Simulation summary

orthorhombic Y₂Mg₅ intermetallic (Ibam)
functional: r2SCAN
ΔE_hull: 86 meV/atom
cohesive energy: 2.41 eV per atom
electronic density of states at the Fermi level N(E_F): 0.85 per eV per atom
band value of the electronic specific heat coefficient: 14.07 mJ/(mol K²)
ρ: 2.71 g/cc

cubic CoNb intermetallic (Pm3̄m)
functional: PBEsol+DMFT
Sommerfeld coefficient γ: 25.58 mJ/(mol K²)

RhRu3Ni2 (Pm)
functional: PBEsol+DMFT
Sommerfeld coefficient γ: 22.362 mJ/(mol K²)

orthorhombic W₃Mo₁₃ intermetallic (Amm2)
functional: r2SCAN
ΔE_hull: 3 meV/atom
cohesive energy: 6.07 eV per atom
electronic density of states at the Fermi level N(E_F): 0.50 per eV per atom
band value of the electronic specific heat coefficient: 19.0 mJ/(mol K²)
ρ: 11.9 g/cc
spin-orbit-corrected formation energy per atom: 0.005 eV per atom